DFT results

[TPSS] intermetallic MgTaRuIr [F4̄3m, cubic]: unit cell volume (Z = 4) = 243.9 Å³, volume per atom = 15.24 Å³
[r²SCAN] Lu2S2Te [Immm]: unit cell volume = 281.7 Å³, number of formula units Z = 2
[GGA-PBE] intermetallic TiWAl₂Ni₂ [Imm2, orthorhombic]: volume of the unit cell = 162.1 Å³, number of atoms in the cell = 12
[r²SCAN] AgSnGeS₄ [Imma, orthorhombic]: cell volume (Z = 4) = 607.0 Å³
[GGA-PBEsol] tungsten molybdenum silicide W₂MoSi₆ [I4/mmm, tetragonal]: unit cell volume (Z = 2) = 240.3 Å³, volume per atom = 13.35 Å³
[GGA-PBEsol] vanadium copper telluride VCuTe₂ [P2₁/m, monoclinic]: volume of the unit cell (Z = 2) = 173.6 Å³
[revTPSS] Ru2Si3 [P-3m1]: cell volume V (5 atoms) = 69.72 Å³, volume per atom = 13.94 Å³
[r²SCAN] Al2Pt [I4/mcm]: cell volume = 192.7 Å³, number of atoms in the cell = 12
[GGA-PBEsol] intermetallic Mg₃Hg [Pm3̄m, cubic]: volume of the unit cell = 82.61 Å³, number of formula units Z = 1, volume per atom = 20.65 Å³
[GGA-PBE] ordered AlAs₀.₅Sb₀.₅ [P4̄m2, tetragonal]: cell volume V (4 atoms) = 107.5 Å³, volume per atom = 26.88 Å³
[GGA-PBEsol] cubic spinel Mn₃O₄: unit cell volume (Z = 8) = 586.8 Å³
[HSEsol] intermetallic Re₂Al [I4/mmm, tetragonal]: volume of the unit cell = 83.34 Å³, number of atoms in the cell = 6, volume per atom = 13.89 Å³
[r²SCAN] lithium zinc indium sulfide LiZn₃InS₅ [P1, triclinic]: volume of the unit cell = 622.5 Å³, number of formula units Z = 3, volume per atom = 20.75 Å³
[GGA-PBEsol] scandium silver indium oxide ScAg₂InO₄ [P3̄m1, trigonal]: unit cell volume (Z = 1) = 112.5 Å³
[GGA-PBEsol] Zr8In4Cd3Ga [I4/mmm]: volume of the unit cell (32 atoms) = 660.1 Å³, volume per atom = 20.63 Å³
[r²SCAN] Zr3IrRh2Zn3 [P-62m]: volume of the conventional unit cell (Z = 1) = 151.0 Å³
[r²SCAN] calcium indium vanadium fluoride CaInVF₆ [P312, trigonal]: unit cell volume = 159.3 Å³, number of atoms in the cell = 9, volume per atom = 17.70 Å³
[HSE] intermetallic YZrInAl [P4mm, tetragonal]: unit cell volume (Z = 1) = 90.87 Å³
[GGA-PBEsol] Nb3ZrO8 [Cmmm]: conventional cell volume = 246.6 Å³, number of formula units Z = 2, volume per atom = 10.28 Å³
[r²SCAN] manganese gallium oxide Mn₃Ga₂O₈ [C2/m, monoclinic]: cell volume (26 atoms) = 280.8 Å³, volume per atom = 10.80 Å³
[GGA-PBEsol] intermetallic RhSn [P6/mmm, hexagonal]: volume of the conventional unit cell (6 atoms) = 114.7 Å³
[r²SCAN] intermetallic La₂Pt₃PdSn₂ [P3m1, trigonal]: volume of the unit cell = 177.3 Å³, number of atoms in the cell = 8
[DFT-LDA] ZrTeSe [Cm]: cell volume V = 277.3 Å³, number of formula units Z = 4
[r²SCAN] tantalum molybdenum carbide Ta₃Mo₃C [Cm, monoclinic]: conventional cell volume = 2321 Å³, number of formula units Z = 22